DFT results

At the r2SCAN+rVV10 level, CsNa2BS3 (Pmmn) shows a magnitude of e²qQ/h at the Na site of 1.73 MHz, a highest ν_NQR(Na) of 0.867 MHz, a boron electric field gradient (Vzz) of 2.38 ×10²¹ V/m², a (Vxx − Vyy)/Vzz at the B site of 0.08, a magnitude of e²qQ/h at the B site of 2.33 MHz and a highest ν_NQR(B) of 1.17 MHz.
According to r2SCAN+U, RbCrSnO4 (Pm) has a magnitude of e²qQ/h at the Cr site of 6.62 MHz, a highest ν_NQR(Cr) of 3.37 MHz, a tin electric field gradient (Vzz) of 9.74 ×10²¹ V/m² and a (Vxx − Vyy)/Vzz at the Sn site of 0.41.
According to DFT (r2SCAN), HfAu6In (C2/m) has a magnitude of e²qQ/h at the In site of 116 MHz and a highest ν_NQR(In) of 19.4 MHz.